Simulation summary

formula, space group, theory, "optical dielectric constant (real part, 633 nm)", Im(ε) at 633 nm
Pd₂HfSb, "P4/mmm, No. 123", DFT-r2SCAN, 6.4, 28
Y5NiGa2, Pbam, DFT-r2SCAN, -4.4, 16
Th₆TcPb₂, "P6̄2m, No. 189", DFT-r2SCAN, -9.4, 22
MnCo₂, "Cmcm, No. 63", DFT-r2SCAN, 1.2, 21
BaCa₂Zn₂Ge₂, "R3̄m, No. 166", DFT-r2SCAN, 13, 15
Pt₄BiP, "C2/m, No. 12", DFT-r2SCAN, 0.48, 23
Sc₈RhGa₃, "P6₃mc, No. 186", DFT-r2SCAN, 0.97, 20
MnPd2As, Fm-3m, DFT-r2SCAN, 3.1, 17